formula  space group  system  experiment  method  remark  result
CsCu2ICl2  P21/m  -  -  r2SCAN+rVV10  -  number of 5p electrons per cesium atom in filled states 6.0; barycentre of the filled part of the Cs 5p band referenced to the valence band edge Ev -8.07 eV; number of 3d electrons per copper atom in filled states 9.8; barycentre of the filled part of the Cu 3d band referenced to the valence band edge Ev -1.21 eV; number of 5p electrons per iodine atom in filled states 5.4; barycentre of the filled part of the I 5p band referenced to the valence band edge Ev -3.43 eV
YNiB2  Amm2  +1.5% uniaxial strain along [100]  -  r²SCAN  -  electronic density of states near the Fermi level (within about 0.2 eV) 0.556 states/eV per atom; ⟨vF⟩ 2.842 10⁵ m/s; E(ε) − E(0) 1.676 meV/atom; longitudinal stress in uniaxial tension (+) or compression (−) 2.500 GPa
TiMnPtGa intermetallic  F-43m  -  -  r²SCAN  -  wavelength at the reflectance minimum 700 nm; reflectivity at the dip 50 %
NbTaSi2C4  P3m1  -  -  HSEsol  -  lowest optical phonon frequency at Γ (imaginary shown as negative) 83.85 1/cm
Se₀.₃₄Ge₀.₃₁Sb₀.₃S₀.₀₅ glass  -  -  -  r2SCAN+rVV10  a learned potential made the glass  density (d) 5.130 g cm⁻³; E 28.826 GPa; mean number of nearest neighbours 2.963; avg. bond length 2.582 Å; formation energy per atom (E_form) -0.056 eV atom⁻¹
TiCoAl2  Cmcm  -  -  r²SCAN  -  D(EF) 0.53 per eV per atom
scandium hafnium niobium nitride Sc₃Hf₄NbN₈  R-3m  -  -  r²SCAN  -  total DOS at the Fermi energy calculated with SOC 0.26 per eV per atom; spin-orbit-corrected cohesive energy E_coh 7.02 eV atom⁻¹
TaNi₄Pd intermetallic  F-43m  -  -  r²SCAN  metallic, and in good metals electrons carry most of the heat  ratio of bulk modulus to shear modulus 2.05; longitudinal sound velocity vL 5.78 km s⁻¹; speed of sound (transverse waves) 3.14 km s⁻¹; mean sound velocity vm 3.51 km s⁻¹; θD 455 K; minimum lattice thermal conductivity 1.3 W/m-K
protactinium beryllium silicide Pa₃Be₂Si₄  C2/m  -  -  r²SCAN  -  atomic volume 17.6 Å³ per atom
CaCl₂H  C2/m  -  -  r2SCAN+rVV10 shifted to the HSE06 gap  -  direct-transition absorption onset at α = 1 × 10⁴ cm⁻¹ 7.51 eV; computed absorption onset relative to the band gap 0.37 eV; direct-transition absorption onset at α = 10 × 10⁴ cm⁻¹ 7.77 eV; direct absorption coefficient at 589 nm 0.00 per μm; ideal solar cell efficiency η (thickness L = 0.5 μm, direct absorption) 0.0 %
As₃Ga₅PSb  R3m  uniaxial ε_[11-20] = +2.25%, ε⊥ = 0  -  PET-OMat-S (machine-learned potential)  -  lowest optical phonon frequency at Γ (imaginary shown as negative) 38.69 1/cm
amorphous Hf75Si13Ge12 oxide  -  -  -  r2SCAN+rVV10  a learned potential made the glass  mean Born charge of Ge 3.65 e; mean Born charge of Hf 4.89 e; mean Born charge of O -2.29 e; mean Born charge of Si 3.58 e
P₂Se  Cm  -  -  r2SCAN+rVV10 shifted to the HSE06 gap  -  refractive index n at 589 nm for polarisation normal to (100) 2.79; c-axis refractive index at 589 nm 3.25; refractive index n along [010] at λ = 589 nm 3.42
greenockite (CdS)  -  -  bulk modulus = 60.7 GPa (greenockite, single crystal, 298 K, adiabatic, constant electric field)  rVV10  -  bulk modulus K 55 GPa
strontium nickel phosphide SrNi₂P₂  P4/nmm  -  -  r²SCAN  -  Sr-site Vzz 0.56 ×10²¹ V/m²; asymmetry parameter η of the Sr EFG tensor 0.00; absolute value of the nuclear quadrupole coupling constant of strontium 4.13 MHz; highest ν_NQR(Sr) 0.688 MHz
Mg₃Rh₂Pt intermetallic  P-3m1  -  -  r²SCAN  -  imaginary part of the dielectric constant due to interband transitions at 3 eV 8.3; imaginary part of the dielectric constant due to interband transitions at 5 eV 5.5
Ti2Pd3  C2/m  -  -  HSE  doubtful: it relaxed to a cell whose proportions differ from the given one's by over 8%  lowest optical phonon frequency at Γ (imaginary shown as negative) 116.0 1/cm
SrAg₂Au₃ intermetallic  P6/mmm  -  -  r²SCAN  -  number of 4d electrons per silver atom in filled states 9.9; Ag 4d-band center vs. EF (occupied states) -5.04 eV; number of 5d electrons per gold atom in filled states 9.8; Au 5d-band center vs. EF (occupied states) -4.63 eV
zinc nickel fluoride ZnNiF₄  C2/c  -  -  r2SCAN+U shifted to the HSE06 gap  -  direct-transition absorption onset at α = 1 × 10⁴ cm⁻¹ 6.19 eV; computed absorption onset relative to the band gap 0.38 eV; direct-transition absorption onset at α = 10 × 10⁴ cm⁻¹ 6.60 eV; direct absorption coefficient at 589 nm 0.00 per μm; ideal solar cell efficiency η (thickness L = 0.5 μm, direct absorption) 0.0 %
C₃₄H₃₀N₂NiO₁₂  P-1  -  -  r2SCAN+rVV10  -  computed minimum direct band gap 2.04 eV
AlAuSSe  P2  -  -  GGA-PBEsol  doubtful  static εr 13.9
Pd₈AgGa₂ intermetallic  C2/m  -  -  r²SCAN  -  formation energy per atom -0.37 eV atom⁻¹
MgRh₂Cu intermetallic  P4/mmm  -  -  r²SCAN  -  imaginary part of the dielectric constant due to interband transitions at 0.5 eV 99; imaginary part of the dielectric constant due to interband transitions at 0.75 eV 49; imaginary part of the dielectric constant due to interband transitions at 1 eV 36; imaginary part of the dielectric constant due to interband transitions at 1.25 eV 25; imaginary part of the dielectric constant due to interband transitions at 1.5 eV 19; imaginary part of the dielectric constant due to interband transitions at 2 eV 14
Na2PbGeCl6  R3  -  -  r2SCAN+rVV10  -  number of 3p electrons per chlorine atom in filled states 5.5; barycentre of the filled part of the Cl 3p band referenced to the valence band edge Ev -2.22 eV